DFT results

When Ni$_{2}$ScSi$_{2}$ (space group I4/mmm) (temperature: 300) is calculated with r²SCAN, the Γ$_{4ph}$/Γ$_{total}$ of heat-carrying phonons at 300 K (r2SCAN, BTE) is 6.0 % and the thermal-conductivity-weighted median phonon mean free path at 300 K from r2SCAN BTE calculations is 62.4 nm. When CdPo (space group F$\bar{4}$3m) (temperature: 300) is calculated with r2SCAN+rVV10, the Γ$_{4ph}$/Γ$_{total}$ of heat-carrying phonons at 300 K (r2SCAN, BTE) is 65.7 % and the thermal-conductivity-weighted median phonon mean free path at 300 K from r2SCAN BTE calculations is 95.9 nm. When Cu2Pt4SiB2S10 (space group P2221) (temperature: 300) is calculated with r²SCAN, the Γ$_{4ph}$/Γ$_{total}$ of heat-carrying phonons at 300 K (r2SCAN, BTE) is 5.9 % and the thermal-conductivity-weighted median phonon mean free path at 300 K from r2SCAN BTE calculations is 154.0 nm. When C$_{3}$Sc$_{4}$ (space group I$\bar{4}$3d) is calculated with r2SCAN+rVV10, the Γ$_{4ph}$/Γ$_{total}$ of heat-carrying phonons at 300 K (r2SCAN, BTE) is 11.0 %.